DFT results

We ran N12 on SrHSeBr (P63mc) and found that its formation energy is -1.15 eV per atom.
When Cs2CuVTe3S (Pbcm) is calculated with r²SCAN, the formation energy is -0.88 eV per atom.
We ran SevenNet-0 (machine-learned potential) on RbAgPtF6 (P312) and found that its formation energy is -1.67 eV per atom.
When AlCo2Ni (P4/mmm) is calculated with RPA@PBEsol (remark: doubtful: it includes the strain energy of another functional's geometry), the formation energy is -0.22 eV per atom.
We ran r2SCAN+rVV10 on LaSnBi (Cmcm) and found that its formation energy is -0.86 eV per atom.
We ran PET-MAD-S 1.6 (machine-learned potential) on Ti3Mo (Immm) and found that its formation energy is -0.10 eV per atom.
We ran r²SCAN on YbNb(BO3)2 (R-3) and found that its formation energy is -2.83 eV per atom.
When cubic sodium sulfide is calculated with DFT-LDA, the formation energy is -1.12 eV per atom. In the lab, it shows a formation enthalpy of -89.8 kcal/mol (291 K).
We ran r²SCAN on Sr2MnTe2F2 (P-4m2) and found that its formation energy is -2.57 eV per atom.
We ran r²SCAN on LiGdHfO4 (I-4m2) and found that its formation energy is -3.29 eV per atom.
When Nb5RuSi2 (P-4m2) is calculated with MS-B86bl (remark: doubtful: it includes the strain energy of another functional's geometry), the formation energy is -0.47 eV per atom.
We ran r²SCAN on Sc2CoPt3Si4 (P-4m2) and found that its formation energy is -0.96 eV per atom.
We ran r2SCAN+U on EuV(PO4)2 (C2/m) and found that its formation energy is -2.83 eV per atom.
We ran r2SCAN+U on SnW(PO4)2 (C2/m) and found that its formation energy is -2.18 eV per atom.
When barium perrhenate (I-4) is calculated with r²SCAN, the formation energy is -2.18 eV per atom.
We ran GGA-PBEsol on RbLi2Bi (Pmmn) and found that its formation energy is -0.50 eV per atom.
When Rb2ZrClI5 (I4mm) is calculated with mBEEF, the formation energy is -1.61 eV per atom.
When CuHg2BSe4 (I-4) is calculated with WC, the formation energy is -0.16 eV per atom.
When Zr16BC15 (Im-3m) (NM calculation) is calculated with r²SCAN, the formation energy is -0.96 eV per atom.
We ran GGA-PBEsol on La4InSbS9 (P41212) and found that its formation energy is -1.65 eV per atom.
When PbGeSe2 (R-3m) is calculated with PET-OMAD-S (machine-learned potential), the formation energy is -0.37 eV per atom.
When CaAg2Ga4 (C2/m) is calculated with r²SCAN, the formation energy is -0.19 eV per atom.
When Ru2AgGe (P1) is calculated with r²SCAN, the formation energy is -0.07 eV per atom.
When iron tungstate (P-1) is calculated with r2SCAN+U, the formation energy is -2.04 eV per atom. Experimentally, FeWO4 (P2/c) has a formation enthalpy of -1155 kJ/mol (298 K).
When ordered HgS0.25Se0.5Te0.25 (I-42m) is calculated with HSE, the formation energy is -0.28 eV per atom.
When dzharkenite (iron diselenide) is calculated with r²SCAN, the formation energy is -0.27 eV per atom. Experimentally, FeSe2 (Pnnm) has a formation enthalpy of -108.7 kJ/mol (298 K).
We ran r²SCAN on Mg4P6N12Se (I-43m) and found that its formation energy is -1.01 eV per atom.
When YCuSnTe3 (Pnma) is calculated with r2SCAN+rVV10, the formation energy is -0.77 eV per atom.
When WMo2Cr (P4/mmm) is calculated with r²SCAN, the formation energy is 0.13 eV per atom.
We ran r²SCAN on InPuO4(OH)2 (P-1) and found that its formation energy is -1.78 eV per atom.
When CrRhIr6 (P4/mmm) is calculated with r²SCAN, the formation energy is -0.12 eV per atom.
When Ag2IrWO6 (P2/m) is calculated with r²SCAN, the formation energy is -1.21 eV per atom.